Calculated properties

Crystal	Symmetry	Method	Result
Ag2SnTeSe2	#36	r²SCAN+rVV10	effective hole mass along the crystallographic c axis 0.55 m_0; mh* (∥ b) 0.66 m_0; mh* (∥ a) 1.8 m_0
LaFeO2(O2)	P-1	r²SCAN+U	hole effective mass at 17° from [1−11] 1.5 m_0; hole effective mass at 18° from [1−10] 3.3 m_0; hole effective mass at 13° from [110] 9.5 m_0
RbYHgTe3	Cmcm	r²SCAN+rVV10	mh* (∥ a) 0.18 m_0; effective hole mass along the crystallographic c axis 1.0 m_0; mh* (∥ b) 2.0 m_0
(NH4)2MoCl6	C2/m	r²SCAN+U+rVV10	hole effective mass at 2 degrees from the direction perpendicular to the bc plane 10 m_0; mh* (∥ b) 12 m_0; hole band mass in a direction inclined at 2° to [001] 12 m_0
C7H5ON	P-1	r²SCAN+rVV10	hole effective mass mh* at 10° from [010] 10 m_0; hole effective mass at 14 degrees from the direction perpendicular to the bc plane 18 m_0
C22H18Cr2HgO10	#2	r²SCAN+rVV10	hole effective mass at 11° from the normal to the ac plane 26 m_0; valence-band hole effective mass at an angle of 3° to a 31 m_0
CaMg2RuH8	#164	r2SCAN meta-GGA	m* of holes parallel to the (001) plane 0.76 m_0
o-CsCu5S3	-	r2SCAN meta-GGA	mh* (∥ b) 0.24 m_0; mh* (∥ a) 3.8 m_0
Ba2NbVS6	C2/m	r2SCAN meta-GGA	mh* (∥ b) 1.4 m_0; hole effective mass at 7 degrees from the direction perpendicular to the bc plane 1.6 m_0; hole band mass in a direction inclined at 7° to [001] 2.7 m_0
Sr2ZrVO6	#14	r²SCAN+U	hole effective mass at 2° from the c* axis 3.5 m_0; mh* (∥ b) 8.5 m_0; valence-band hole effective mass at an angle of 2° to a 11 m_0
K2Ge3Te5	#12	r²SCAN+rVV10	hole band mass in a direction inclined at 6° to [001] 0.39 m_0; mh* (∥ b) 0.64 m_0; hole effective mass at 6 degrees from the direction perpendicular to the bc plane 5.0 m_0
yttrium(III) selenide	#11	r²SCAN+rVV10	hole effective mass at 11° from [10−1] 0.50 m_0; hole effective mass at 9° from [101] 2.7 m_0; mh* (∥ b) 2.9 m_0
Tl2CuPa2S6	#12	r²SCAN+rVV10	valence-band hole effective mass at an angle of 10° to a 15 m_0; mh* (∥ b) 29 m_0
Nd(SO4)Cl	#14	r2SCAN meta-GGA	mh* (∥ a) 0.83 m_0; mh* (∥ b) 8.9 m_0; hole effective mass perpendicular to the ab plane 9.0 m_0
Ba2NdMoO6	#12	r²SCAN+U	hole band mass in a direction inclined at 15° to [001] 3.1 m_0; mh* (∥ b) 3.2 m_0; hole effective mass at 15 degrees from the direction perpendicular to the bc plane 15 m_0
Ba3Sc2O5Te	#123	r2SCAN meta-GGA	m* of holes parallel to the (001) plane 0.53 m_0
C12H12N4O4Zn	#2	r²SCAN+rVV10	valence-band hole effective mass at an angle of 2° to a 7.7 m_0
YSb3S6	#11	r²SCAN+rVV10	mh* (∥ b) 0.76 m_0; hole effective mass at 12° from [10−1] 1.1 m_0; hole effective mass at 10° from [101] 1.7 m_0
PdSnF6	#148	r2SCAN meta-GGA	m* of holes parallel to the (001) plane 20 m_0; effective hole mass along the crystallographic c axis 27 m_0
C10H8O4N6	P-1	r²SCAN+rVV10	hole effective mass mh* at 4° from [010] 3.0 m_0; valence-band hole effective mass at an angle of 4° to a 9.5 m_0
GaTeBr	#36	r²SCAN+rVV10	mh* (∥ a) 0.41 m_0; effective hole mass along the crystallographic c axis 0.87 m_0; mh* (∥ b) 2.8 m_0
K3Na2GaBr6	#12	r²SCAN+rVV10	mh* (∥ b) 3.6 m_0; hole band mass in a direction inclined at 5° to [001] 4.7 m_0; hole effective mass at 5 degrees from the direction perpendicular to the bc plane 27 m_0
C9H9CrNO7	Cc	r²SCAN+rVV10	hole effective mass at 6° from the c* axis 21 m_0; valence-band hole effective mass at an angle of 6° to a 25 m_0
FrPbI2Br	#123	r²SCAN+rVV10	m* of holes parallel to the (001) plane 0.15 m_0; effective hole mass along the crystallographic c axis 0.20 m_0
Cs2SiTeS2	#12	r²SCAN+rVV10	mh* (∥ b) 0.67 m_0; hole effective mass at 18° from [101] 2.4 m_0; hole effective mass at 6° from [10−1] 10 m_0
Eu2TeBr2	#166	r²SCAN+rVV10	m* of holes parallel to the (001) plane 4.5 m_0
CsLaSnSe3	#11	r²SCAN+rVV10	mh* (∥ b) 0.45 m_0; hole effective mass at 2° from [101] 4.1 m_0; hole effective mass at 12° from [10−1] 41 m_0
Sn3Se2Cl2	#12	r²SCAN+rVV10	hole effective mass at 34° from the c* axis 0.11 m_0; mh* (∥ b) 1.0 m_0; hole effective mass at 14° from [10−1] 1.7 m_0
LaAmCl6	P-6	r²SCAN+rVV10	m* of holes parallel to the (001) plane 11 m_0; effective hole mass along the crystallographic c axis 3.1 m_0
Fr2MnPo2	#72	r²SCAN+rVV10	mh* (∥ a) 2.2 m_0; effective hole mass along the crystallographic c axis 3.0 m_0
LiAlP2S6	C2/c	r²SCAN+rVV10	valence-band hole effective mass at an angle of 20° to a 1.3 m_0; hole effective mass at 20° from the c* axis 2.5 m_0; mh* (∥ b) 5.5 m_0
InBrCl4	#15	r²SCAN+rVV10	valence-band hole effective mass at an angle of 2° to a 1.2 m_0; hole effective mass at 2° from the c* axis 27 m_0; mh* (∥ b) 39 m_0